Fe8Ga (space group C2/m), (010) surface by RPBE -> E_ads(N) from RPBE -0.97 eV
Sc3CSe2 (space group P-3m1), (01-12) surface by RPBE -> E_ads(N) from RPBE -0.90 eV